DFT results

DFT-r2SCAN gives CoPtSi4 in P4/mmm a cell volume of 84.53 Å³ and a number of formula units Z of 1.
DFT-r2SCAN predicts that ilmenite-type sodium bismuthate has a cell volume (hexagonal axes) of 429.9 Å³ and a number of formula units Z of 6.
PET-OMAD-S (machine-learned potential) predicts that WAlN2 in P3m1 has a cell volume of 44.10 Å³ and a number of formula units Z of 1.
DFT-r2SCAN gives SrAg2As2O7 in C2 a cell volume (24 atoms) of 354.5 Å³.
DFT-r2SCAN gives K2InCl5 in C2 a cell volume of 557.5 Å³ and a number of atoms in the cell of 16.
rev-vdW-DF2 gives AlGaSe2Te in R3m a cell volume (hexagonal axes, 15 atoms) of 359.0 Å³.
DFT-PBEsol gives TaOsC in P3 a cell volume (Z = 12) of 441.4 Å³.
DFT-PBEsol gives MgZrRhIn in F-43m a cell volume of 281.9 Å³, a number of formula units Z of 4 and a volume per atom of 17.62 Å³.
DFT-PBEsol predicts that cadmium gallate in R3m has a cell volume (hexagonal axes) of 482.6 Å³ and a number of formula units Z of 6.
DFT-r2SCAN gives Ti4InGa in C2/m a cell volume (12 atoms) of 206.9 Å³.
DFT-r2SCAN predicts that Y2MgRe3 in P63/mmc has a cell volume (Z = 2) of 231.0 Å³.
r2SCAN+D3(BJ)-ATM predicts that CdIn4Sb4S in R3m has a cell volume (hexagonal axes) of 988.8 Å³, a number of formula units Z of 3 and a volume per atom of 32.96 Å³.
DFT-r2SCAN gives Y2NS in P6_3/mmc a cell volume (8 atoms) of 142.9 Å³.
HSE06+D3 predicts that scandium fluoride in Pm-3m has a cell volume of 64.84 Å³ and a number of atoms in the cell of 4.
DFT-HSE06 predicts that AlInGaBAs4 in Pm has a cell volume (Z = 1) of 172.5 Å³.
DFT (LDA) gives Be2SnSiN4 in I-42m a cell volume of 150.0 Å³ and a number of atoms in the cell of 16.
Stillinger-Weber (force field) gives CdZn4Te3Se2 in Cm a cell volume of 538.8 Å³ and a number of formula units Z of 2.
DFT-r2SCAN gives YNiTl2 in Cmcm a cell volume of 343.7 Å³ and a number of atoms in the cell of 16.
DFT-r2SCAN gives Li2In2SiS6 in Cc a cell volume of 983.0 Å³, a number of atoms in the cell of 44 and a volume per atom of 22.34 Å³.
r2SCAN+rVV10 predicts that Tl2AgU2Se6 in C2/m has a cell volume of 662.0 Å³ and a number of formula units Z of 2.
r2SCAN+rVV10 predicts that Nb7Se12 in C2/m has a cell volume of 813.2 Å³ and a number of formula units Z of 2.
DFT-r2SCAN gives HfPt7 in I4/mmm a cell volume (Z = 2) of 251.6 Å³.
vdW-DF2 gives KHBr2 in R-3m (remark: doubtful: it relaxed to a cell whose proportions differ from the given one's by over 8%) a cell volume (hexagonal axes, 12 atoms) of 432.1 Å³.
HISS gives BePbGe2P4 in I-4 a cell volume of 337.6 Å³ and a number of formula units Z of 2.